According to PBEsol, CoCu₆ (space group Fmmm) has a lowest optical-branch frequency at the BZ center (negative for an imaginary mode) of -62.74 1/cm.
According to PBEsol, InNiSn (space group P4/nmm) has a lowest optical-branch frequency at the BZ center (negative for an imaginary mode) of 65.54 1/cm, a 300 K lattice-scattering resistivity in the basal plane of 15.42 μΩ·cm, a phonon contribution to the c-axis resistivity at 300 K of 17.79 μΩ·cm, an electron-phonon mass enhancement parameter λ of 0.365 and a conduction-electron mean free path at 300 K of 8.991 nm.
At the HSE06 level, Ca₂Rh₃As (space group R3̄m) (biaxially strained by +1% in the (0001) plane) shows a lowest optical-branch frequency at the BZ center (negative for an imaginary mode) of 96.83 1/cm.
According to r2SCAN, Mg₂Y₂ZnAu₃ (space group I4mm) has a lowest optical-branch frequency at the BZ center (negative for an imaginary mode) of 41.55 1/cm.
According to PET-OMAD-S (machine-learned potential), NbIr (space group P4/mmm) (biaxially strained by +1.6% in the (110) plane) has a lowest optical-branch frequency at the BZ center (negative for an imaginary mode) of 141.0 1/cm.
At the PET-OMat-S (machine-learned potential) level, V₂IrC (space group R3m) (uniaxial strain ε = +0.5% along [112̄0]) shows a lowest optical-branch frequency at the BZ center (negative for an imaginary mode) of 120.5 1/cm.
According to r²SCAN+rVV10, PbSb₂S₄ (space group R3̄m) has a lowest optical-branch frequency at the BZ center (negative for an imaginary mode) of 33.34 1/cm.
According to PBEsol, LuTiSbO6 (space group P312) has a lowest optical-branch frequency at the BZ center (negative for an imaginary mode) of 94.99 1/cm, an average high-frequency dielectric constant of 4.890, a long-wavelength refractive index n_∞ averaged over polarisation directions of 2.211 and an extraordinary minus ordinary refractive index of -0.244.
At the r2SCAN level, CaGa₂SiN₄ (space group I4̄2m) (P = 3 GPa) shows a lowest optical-branch frequency at the BZ center (negative for an imaginary mode) of 201.5 1/cm, an average high-frequency dielectric constant of 5.332, a long-wavelength refractive index n_∞ averaged over polarisation directions of 2.309 and an extraordinary minus ordinary refractive index of -0.060.
At the HSE06 level, ScMnPt₂ (space group I4/mmm) (at the lattice parameters of TiMnPt₂) shows a lowest optical-branch frequency at the BZ center (negative for an imaginary mode) of 119.8 1/cm.
At the PET-MAD-S 1.6 (machine-learned potential) level, C15 TaV₂ (space group Fd3̄m) (+1.6% (111) biaxial strain, out-of-plane dimension fixed) shows a lowest optical-branch frequency at the BZ center (negative for an imaginary mode) of 136.9 1/cm.
According to SevenNet-l3i5 (machine-learned potential), Sr₂CN₂F₂ (space group P3̄m1) (uniaxial strain ε = +0.5% along [11̄00]) has a lowest optical-branch frequency at the BZ center (negative for an imaginary mode) of 72.21 1/cm.